DFT results

r²SCAN with spin–orbit coupling predicts that CrCo3Ni4 (I4/mmm) has a total spin magnetisation (μ₀M_spin) of 1.28 T. r²SCAN with spin–orbit coupling gives MnNi₄Cu (P2₁/m, #11) a total spin magnetisation (μ₀M_spin) of 1.09 T. r²SCAN with spin–orbit coupling predicts that Fe4NiGe2 (R-3m) has a total spin magnetisation (μ₀M_spin) of 1.40 T. r²SCAN with spin–orbit coupling gives VMnRu₂ (P4/mmm, #123) a total spin magnetisation (μ₀M_spin) of 0.84 T.